First-principles data

We ran r2SCAN meta-GGA on La₂CePt₃Sn₃ (Amm2) and found that its transport spin polarization Pt is -2 %.
We ran r2SCAN+rVV10 on Cs₃Pu₃SbSe₈ (R3̄m) and found that its transport spin polarization Pt is 100 %.
We ran r2SCAN+rVV10 on NaPu₅Br₁₂ (C2/m) and found that its transport spin polarization Pt is 100 %.
When Rb₄CrNp₃S₈ (R3̄m) is calculated with r2SCAN+rVV10, the transport spin polarization Pt is 100 %.
We ran r2SCAN+U on BaNbV₂O₈ (P3̄m1) and found that its transport spin polarization Pt is 100 %.
When Eu₂O₂(SO₄) (C2/c) is calculated with r2SCAN meta-GGA, the transport spin polarization Pt is 100 %.
When Eu3Sc2O7 (Cmc21) is calculated with r2SCAN meta-GGA, the transport spin polarization Pt is 63 %.
When Fr₃Mn₂Cl₈ (C2/m) is calculated with r2SCAN+U+rVV10, the transport spin polarization Pt is 100 %.
When Fe3SnV2(PO4)6 (P1) is calculated with r2SCAN+U, the transport spin polarization Pt is 100 %.
When K₂TlNi₃F₁₂ (R3̄m) is calculated with r2SCAN+U, the transport spin polarization Pt is 100 %.